First-principles data

Within DFT-HSE06, ordered In₀.₄Al₀.₆P (I4̄m2, no. 119) is found to have a lowest zone-centre optic mode frequency (negative when imaginary) of 62.71 1/cm.
Within DFT-r2SCAN, Ga₆PAs₃Sb₂ (P4̄m2, no. 115) is found to have a lowest zone-centre optic mode frequency (negative when imaginary) of 48.50 1/cm, a lattice thermal conductivity at room temperature, averaged over x, y and z of 22.22 W/(m·K), an in-plane (⊥ c) lattice thermal conductivity at room temperature of 25.06 W/(m·K), a c-axis lattice thermal conductivity at room temperature of 16.53 W/(m·K) and a mean phonon thermal conductivity κ_ph at room temperature, excluding phonon-isotope scattering of 22.65 W/(m·K).
Within DFT-HSE06, PdAu₂In (F4̄3m, no. 216) is found to have a lowest zone-centre optic mode frequency (negative when imaginary) of 94.11 1/cm.
α-carbon monoxide was studied in vdW-DF3-opt2, where its lowest zone-centre optic mode frequency (negative when imaginary) equals 36.76 1/cm.